First-principles data

AgSn₃Se₆ (silver tin selenide) (R3) by r2SCAN+rVV10 => free-carrier plasma frequency 1.81 eV, RMS Fermi velocity 2.33 ×10⁵ m/s, ρ·λ 37.6 ×10⁻¹⁶ Ω m², lowest Drude plasma frequency 1.16 eV, maximum Drude plasma frequency 2.06 eV, ρλ product along the best axis 29.7 ×10⁻¹⁶ Ω m²
ordered CaHf₀.₅Zr₀.₅P₂ (P2/m) by r²SCAN => free-carrier plasma frequency 1.85 eV, RMS Fermi velocity 5.15 ×10⁵ m/s, ρ·λ 76.8 ×10⁻¹⁶ Ω m², lowest Drude plasma frequency 1.62 eV, maximum Drude plasma frequency 2.04 eV, ρλ product along the best axis 63.8 ×10⁻¹⁶ Ω m²
MnPtZnGa (I-4m2) by r²SCAN => free-carrier plasma frequency 3.50 eV, RMS Fermi velocity 4.93 ×10⁵ m/s, ρ·λ 22.3 ×10⁻¹⁶ Ω m², lowest Drude plasma frequency 3.07 eV, maximum Drude plasma frequency 3.70 eV, ρλ product along the best axis 20.4 ×10⁻¹⁶ Ω m²
TiTaCr (Imma) by r²SCAN => free-carrier plasma frequency 3.45 eV, RMS Fermi velocity 2.46 ×10⁵ m/s, ρ·λ 11.6 ×10⁻¹⁶ Ω m², lowest Drude plasma frequency 2.76 eV, maximum Drude plasma frequency 3.90 eV, ρλ product along the best axis 9.23 ×10⁻¹⁶ Ω m²
La-Fe-Sn compound LaFeSn (P4/nmm) by r²SCAN => free-carrier plasma frequency 1.86 eV, RMS Fermi velocity 2.53 ×10⁵ m/s, ρ·λ 37.8 ×10⁻¹⁶ Ω m², lowest Drude plasma frequency 1.67 eV, maximum Drude plasma frequency 1.95 eV, ρλ product along the best axis 36.2 ×10⁻¹⁶ Ω m²
Ti₂NbZnN (titanium niobium zinc nitride) (P4/mmm) by r²SCAN => free-carrier plasma frequency 2.12 eV, RMS Fermi velocity 3.03 ×10⁵ m/s, ρ·λ 35.0 ×10⁻¹⁶ Ω m², lowest Drude plasma frequency 1.87 eV, maximum Drude plasma frequency 2.54 eV, ρλ product along the best axis 25.8 ×10⁻¹⁶ Ω m²
Li-In compound Li₇In₂ (P-3m1) by r²SCAN => free-carrier plasma frequency 5.53 eV, RMS Fermi velocity 6.99 ×10⁵ m/s, ρ·λ 12.0 ×10⁻¹⁶ Ω m², lowest Drude plasma frequency 4.92 eV, maximum Drude plasma frequency 5.81 eV, ρλ product along the best axis 11.2 ×10⁻¹⁶ Ω m²
Pt9AgGa2 (P4/mmm) by r²SCAN => free-carrier plasma frequency 4.67 eV, RMS Fermi velocity 3.56 ×10⁵ m/s, ρ·λ 9.26 ×10⁻¹⁶ Ω m², lowest Drude plasma frequency 3.96 eV, maximum Drude plasma frequency 4.99 eV, ρλ product along the best axis 8.10 ×10⁻¹⁶ Ω m²
Sc2IO6 (P42/mnm) by r²SCAN => free-carrier plasma frequency 1.84 eV, RMS Fermi velocity 2.18 ×10⁵ m/s, ρ·λ 33.3 ×10⁻¹⁶ Ω m², lowest Drude plasma frequency 1.32 eV, maximum Drude plasma frequency 2.05 eV, ρλ product along the best axis 27.9 ×10⁻¹⁶ Ω m²
Sc2Ir5P2 (P4/mmm) by r²SCAN => free-carrier plasma frequency 3.37 eV, RMS Fermi velocity 4.57 ×10⁵ m/s, ρ·λ 20.6 ×10⁻¹⁶ Ω m², lowest Drude plasma frequency 2.90 eV, maximum Drude plasma frequency 3.58 eV, ρλ product along the best axis 17.9 ×10⁻¹⁶ Ω m²
Y₂ScZrO (yttrium scandium zirconium oxide) (P4/mmm) by r²SCAN => free-carrier plasma frequency 2.50 eV, RMS Fermi velocity 2.23 ×10⁵ m/s, ρ·λ 19.8 ×10⁻¹⁶ Ω m², lowest Drude plasma frequency 2.47 eV, maximum Drude plasma frequency 2.54 eV, ρλ product along the best axis 17.3 ×10⁻¹⁶ Ω m²
VCr2Ru (F-43m) by r²SCAN => free-carrier plasma frequency 3.21 eV, RMS Fermi velocity 2.45 ×10⁵ m/s, ρ·λ 13.0 ×10⁻¹⁶ Ω m², degree of transport spin polarisation 35 %